First-principles data

r²SCAN+rVV10 run on α-SnSe, sheet, 2-layer-thick film finished: cleaving energy = 0.5 J/m²
r2SCAN run on MgZnSe2 (space group P-4m2) finished: V/N = 24 Å3/atom
PBEsol run on YGe3 (111) surface (space group Cmcm, No. 63) finished: E_surf = 1.1 J/m²
r²SCAN+U and HSE06 run on CoCrO4 (space group Cmcm, No. 63) finished: ε(0) = 8
r2SCAN run on Tm(SeO3)Cl (space group Pnma), at 300 K finished: phonon thermal conductivity along the a axis = 1.3 W/mK, κ_lat (b axis) = 3.9 W/mK, phonon thermal conductivity parallel to c = 2.3 W/mK
r²SCAN with spin–orbit coupling run on tetragonal CsAuBr3 perovskite (space group I4/mmm, No. 139), electrons (remark: The undoped crystal's own electrons and holes change the coefficient by 10 μV/K or more up to 10¹⁹ per cm³ at 600 K and up to 10¹⁹ at 900 K, and the second set's often at heavier doping and lower temperature too. Those values hang on the gap, and on giving electrons and holes the same relaxation time. r2SCAN usually makes a gap too narrow. HSE06 gives these bands a gap of 0.72 eV) finished: highest power factor normalised by the relaxation time at room temperature = 20 ×10¹⁰ W/(m K² s), highest power factor normalised by the relaxation time at 600 K = 34 ×10¹⁰ W/(m K² s), highest power factor normalised by the relaxation time at 900 K = 45 ×10¹⁰ W/(m K² s)
r2SCAN run on Ca2NI (space group P63/mmc, No. 194) finished: net magnetic moment μ = 0.0 μB per atom
PBEsol run on Hf3ZrC4 (space group Pm-3m) finished: theoretical band gap = 0.0 eV